Simulation summary

ZnAlAsS in R3m, Al vacancy, in the growth that favours it most by r2SCAN with HSE06 band edges -> formation energy ΔE<sub>f</sub> with the Fermi level at the center of the bandgap 2.96 eV
2H-MoSe<sub>2</sub> in P6<sub>3</sub>/mmc, Re incorporated on the Mo sublattice, in the growth that favours it most by r2SCAN+rVV10 with HSE06 band edges (remark: The perfect crystal gains by a distortion that a defect or a carrier set off in another calculation, so it is probably unstable at 0 K, and these numbers are for the undistorted form) -> formation energy ΔE<sub>f</sub> with the Fermi level at the center of the bandgap 0.71 eV
Zn<sub>2</sub>SnSiP<sub>4</sub> in I-4, O incorporated on the P sublattice, in the growth that favours it most by r2SCAN with HSE06 band edges (remark: further charges may be stable) -> formation energy ΔE<sub>f</sub> with the Fermi level at the center of the bandgap 2.31 eV
BaYAgSe<sub>3</sub> in Cmcm, Ba on the Y site, in the growth that favours it most by r2SCAN+rVV10 with HSE06 band edges -> formation energy ΔE<sub>f</sub> with the Fermi level at the center of the bandgap 0.28 eV
MgInAlTe<sub>4</sub> in I-4, Dy incorporated on the In sublattice, in the growth that favours it most by r2SCAN+rVV10 with HSE06 band edges -> formation energy ΔE<sub>f</sub> with the Fermi level at the center of the bandgap 1.28 eV
ZnRh<sub>2</sub>Se<sub>4</sub> in Fd-3m, N incorporated on the Se sublattice, in the growth that favours it most by r2SCAN with HSE06 band edges -> formation energy ΔE<sub>f</sub> with the Fermi level at the center of the bandgap 3.68 eV
CuZn<sub>3</sub>InS<sub>5</sub> in P1, Al incorporated on the Zn sublattice, site 1a at 0.0 0.2 0.4, in the growth that favours it most by r2SCAN with HSE06 band edges -> formation energy ΔE<sub>f</sub> with the Fermi level at the center of the bandgap 0.09 eV
chalcopyrite ZnSiP<sub>2</sub>, Zn vacancy, in the growth that favours it most by r2SCAN with HSE06 band edges -> formation energy ΔE<sub>f</sub> with the Fermi level at the center of the bandgap 1.78 eV
CaTi<sub>2</sub>O<sub>5</sub> in Pbam, Ni incorporated on the Ti sublattice, site 4h at 0.12 0.64 0.5, in the growth that favours it most by r2SCAN with HSE06 band edges (remark: further charges may be stable) -> formation energy ΔE<sub>f</sub> with the Fermi level at the center of the bandgap 1.13 eV
alpha-AgGaO<sub>2</sub>, Cl incorporated on the O sublattice, in equilibrium with the phases into which the crystal would decompose by r2SCAN with HSE06 band edges (remark: further charges may be stable) -> formation energy ΔE<sub>f</sub> with the Fermi level at the center of the bandgap 2.69 eV
Sc<sub>2</sub>In<sub>4</sub>O<sub>9</sub> in P-3c1, In on the Sc site, in the growth that favours it most by r2SCAN with HSE06 band edges -> formation energy ΔE<sub>f</sub> with the Fermi level at the center of the bandgap -0.07 eV
BaSr<sub>2</sub>O<sub>3</sub> in Immm, Ba on the Sr site, in the growth that favours it most by r2SCAN with HSE06 band edges -> formation energy ΔE<sub>f</sub> with the Fermi level at the center of the bandgap 0.28 eV
marcasite-type FeSe<sub>2</sub>, H in an interstitial position, in the growth that favours it most by r2SCAN with HSE06 band edges -> formation energy ΔE<sub>f</sub> with the Fermi level at the center of the bandgap 1.99 eV
AuAlTe<sub>2</sub> in Ibam, Mg incorporated on the Al sublattice, in the growth that favours it most by r2SCAN+rVV10 with HSE06 band edges -> formation energy ΔE<sub>f</sub> with the Fermi level at the center of the bandgap 0.61 eV
SnS2 in R-3m, O on S's site, site 6c at 0 0 0.14, in the growth that favours it most by r2SCAN+rVV10 with HSE06 band edges -> formation energy ΔE<sub>f</sub> with the Fermi level at the center of the bandgap 0.70 eV
CsK<sub>2</sub>Ho(PO<sub>4</sub>)<sub>2</sub> in P-3m1, K on the Cs site, in the growth that favours it most by r2SCAN with HSE06 band edges -> formation energy ΔE<sub>f</sub> with the Fermi level at the center of the bandgap 0.35 eV